Compound  Symmetry  Case  Functional  Result
Ba₂AlTaS₆  R-3m  -  HSE  calculated Eg^dir 1.22 eV; calculated electronic band gap Eg with SOC included 1.21 eV; calculated smallest direct gap including spin–orbit coupling (SOC) 1.21 eV
Mn4AuAlC2  P-6m2  -  r²SCAN  Re(ε) at 633 nm -0.48; dielectric loss factor ε″ at 633 nm wavelength 25
K3TlCr2O8  P-3m1  -  r²SCAN  enthalpy of formation -1.95 eV atom⁻¹
CaAl₂O(BO₃)₂  R-3c  fluorine substituting for oxygen, Wyckoff site 6a, (x, y, z) = (0, 0, 0.25), atomic chemical potentials minimizing the defect formation energy  r2SCAN with HSE06 band edges  defect formation energy with EF halfway between the VBM and CBM 0.16 eV